Computed values

Calculations on ZrTe2 (P-3m1, #164) with LDA yield a volume of the conventional unit cell (Z = 1) of 85.60 Å³ and a volume per atom of 28.53 Å³.
Calculations on SrPb2I6 (C2/m) with r2SCAN+rVV10 yield a unit cell volume (Z = 2) of 783.9 Å³.
Calculations on B2 AlCo (Pm-3m, #221) with LDA yield a unit cell volume of 21.82 Å³ and a number of formula units Z of 1.
With r2SCAN-L, we obtain for NbTaCN (R3m, #160) a volume of the conventional unit cell (hexagonal axes) of 133.4 Å³, a number of formula units Z of 3 and a volume per atom of 11.12 Å³.
Calculations on L12 Co3Nb with WC yield a cell volume of 46.26 Å³, a number of formula units Z of 1 and a volume per atom of 11.56 Å³.
Calculations on CdAl5Sr4 (Amm2, #38) with GGA-PBEsol yield a cell volume of 568.7 Å³, a number of atoms in the cell of 20 and a volume per atom of 28.43 Å³.
With PET-OMAD-S+D3(BJ) (machine-learned potential), we obtain for AgCsO (I4/mmm, #139) a unit cell volume (Z = 8) of 589.2 Å³ and a volume per atom of 24.55 Å³.
Calculations on Ni4FeV (Cmmm, #65) with r²SCAN (remark: doubtful) yield a volume of the conventional unit cell of 132.0 Å³ and a number of formula units Z of 2.
Calculations on klockmannite CuSe with SCAN yield a conventional cell volume (Z = 6) of 236.4 Å³.
With HSE, we obtain for V3YO9 (P21/m, #11) a volume of the unit cell (26 atoms) of 322.4 Å³.
Calculations on Ti3MgC (Pm-3m, #221) with r²SCAN yield a unit cell volume (Z = 1) of 76.60 Å³.
With MACE-MPA-0 (machine-learned potential), we obtain for delta1-MoN a volume of the unit cell (Z = 1) of 19.84 Å³.
Calculations on GaLiK2F6 (Fm-3m, #225) with HSE yield a conventional cell volume of 513.7 Å³ and a number of atoms in the cell of 40.
Calculations on Rh3In4 (R-3m) with r²SCAN yield a unit cell volume (hexagonal axes) of 386.1 Å³ and a number of atoms in the cell of 21.
Calculations on CaMgInZn3 (I4/mmm) with r²SCAN yield a cell volume V (Z = 4) of 483.1 Å³.
Calculations on wurtzite InP with Vashishta (force field) yield a cell volume of 103.4 Å³ and a number of atoms in the cell of 4.